Computed values

crystal, space group, theory, remark, result
La2Au3Sb, #25, r2SCAN, -, conventional cell volume (6 atoms) 154.6 Å³; volume per atom 25.77 Å³
orthorhombic SmCrO3, -, revPBE, -, conventional cell volume (Z = 4) 234.4 Å³
SnSe, #194, MACE-MPA-0 (machine-learned potential), -, conventional cell volume (Z = 2) 111.9 Å³
melilite-type Eu2P3N7, -, r2SCAN, -, conventional cell volume 283.7 Å³; number of formula units Z 2
PtPdNi5, #44, PET-OMat-S (machine-learned potential), -, conventional cell volume (14 atoms) 171.7 Å³
MgSnN2, #166, PBEsol, -, "conventional cell volume (hexagonal axes, 12 atoms) 134.6 Å³; volume per atom 11.22 Å³"
AgCuO2, P63/mmc, r2SCAN+U, -, conventional cell volume (8 atoms) 93.68 Å³; volume per atom 11.71 Å³
Pd, #227, MEAM (force field), -, conventional cell volume 386.2 Å³; number of atoms in the cell 24; volume per atom 16.09 Å³
Sc3Au4Zn2, Amm2, r2SCAN, -, conventional cell volume (18 atoms) 330.7 Å³
Ba3SrTa2O9, #164, r2SCAN, -, conventional cell volume 233.1 Å³; number of atoms in the cell 15
In3GaSb2As2, #115, PET-OMAD-S (machine-learned potential), -, conventional cell volume 477.6 Å³; number of formula units Z 2
AgSb, P3m1, PET-OMat-S (machine-learned potential), doubtful: it relaxed to a cell whose proportions differ from the given one's by over 8%, conventional cell volume 98.70 Å³; number of formula units Z 2; volume per atom 24.67 Å³